DFT results

With r²SCAN, we obtain for La$_{4}$RuPd in #15 a states at the Fermi level per eV per atom of its element (La 5d) of 1.17, a states at the Fermi level per eV per atom of its element (La 4f) of 0.10, a states at the Fermi level per eV per atom of its element (Ru 4d) of 0.26 and a states at the Fermi level per eV per atom of its element (Pd 4d) of 0.098.

With r²SCAN+U, we obtain for La$_{3}$CoAl$_{2}$O$_{9}$ in #164 an electron density of states mass of 4.0 m_e, an effective density of conduction states at 300 K of 2e+20 per cm³, a distance to the next conduction band of 0.35 eV, a hole mass of 5.0 m_e, a hole density of states mass of 17 m_e and an effective density of valence states at 300 K of 1.7e+21 per cm³.

With r²SCAN, we obtain for Sc6NiTe2 in P-62m a mean phonon frequency (Sc) of 174 cm-1, a mean phonon frequency (Ni) of 111 cm-1 and a mean phonon frequency (Te) of 114 cm-1.

Calculations on Ir$_{3}$Ga$_{2}$Al in #123 (+0.75% isotropic strain within the (001) plane) with TM yield an energy relative to the unstrained cell of 1.866 meV/atom and a mean in-plane stress, positive in tension of 2.707 GPa.

With r²SCAN, we obtain for Sr$_{3}$Au$_{2}$In$_{9}$ in #71 a mean Bader charge (Sr) of 1.36 e, a mean Bader charge (Au) of -1.00 e and a mean Bader charge (In) of -0.23 e.

Calculations on Ca$_{3}$Mg$_{3}$Ga$_{2}$ in #189 with GGA-PBEsol yield a formation energy of -0.24 eV/atom.

With GGA-PBEsol, we obtain for V9Mo4 in R-3m a volume of 13.8 Å³/atom.

With GGA-PBEsol, we obtain for MgB$_{2}$GeO$_{6}$ in #148 a lowest optical phonon at the zone centre (negative if imaginary) of 258.1 cm⁻¹, a mean electronic relative permittivity of 3.406, a long-wavelength refractive index (mean over directions) of 1.846 and a birefringence (extraordinary less ordinary index) of -0.146.

Calculations on Sc2MnFe3 in P63/mmc with r²SCAN yield a field gradient Vzz (Sc) of 0.44 ×10²¹ V/m², a field gradient's asymmetry (Sc) of 0.00, a quadrupole coupling size (Sc) of 2.33 MHz, a highest NQR line (Sc) of 0.499 MHz, a field gradient Vzz (Mn) of -3.16 ×10²¹ V/m² and a field gradient's asymmetry (Mn) of 0.00.

Calculations on CaTe$_{2}$O$_{5}$ in #14 with r²SCAN yield a bulk modulus of 32 GPa.

Calculations on Sc2MgHf2 in R-3m with r²SCAN yield a states at the Fermi level per eV per atom of its element (Sc 3d) of 0.90 and a states at the Fermi level per eV per atom of its element (Hf 5d) of 0.88.

With r²SCAN+rVV10, we obtain for the (100) surface of Mg3CdS4 in P-43m a surface energy of 1.01 J/m2.